When migration of the P interstitial in hexagonal BN (1+ charge state, unpaired electrons: 2) is calculated with HSE06, the ΔEm for migration in the (0 0 1) plane is 0.10 eV.
When C10H11MnO3 (P2_1/m, No. 11) is calculated with r2SCAN+rVV10, the Mn 3d PDOS per atom integrated over occupied states is 5.9, the mean energy of the filled manganese 3d states measured from the valence band edge is -1.26 eV, the H 1s PDOS per atom integrated over occupied states is 0.6, the mean energy of the filled hydrogen 1s states measured from the valence band edge is -5.01 eV, the C 2p PDOS per atom integrated over occupied states is 2.7 and the mean energy of the filled carbon 2p states measured from the valence band edge is -4.76 eV.
When YCo3 (R-3m, No. 166) is calculated with r2SCAN, the unscreened intraband plasma energy is 3.12 eV, the minimum unscreened plasma energy over polarizations is 3.06 eV, the energy of the lowest-lying plasmon is 14.20 eV, the negative of the ratio of the real to the imaginary part of the permittivity at 633 nm is 0.10, the total solar absorptance of an opaque surface is 38 % and the visible light transmission (VLT) through a 10 nm film is 19 %.
When CrFeCoSi (F-43m, No. 216) is calculated with r2SCAN, the mean atomic volume is 11 A^3/atom.